DFT results

Sc$_4$Zr$_3$O$_{12}$ (P-1, No. 2) by DFT (r2SCAN) -> average on-site harmonic force constant for scandium 234 N/m, average on-site harmonic force constant for zirconium 352 N/m, average on-site harmonic force constant for oxygen 202 N/m
monoclinic AlNbO$_4$(001) on top of cubic ZrO$_2$(111) by r2SCAN+rVV10 with HSE06 band edges -> band offset VBM(AlNbO$_4$) − VBM(ZrO$_2$) -0.29 eV, band offset CBM(AlNbO$_4$) − CBM(ZrO$_2$) -0.17 eV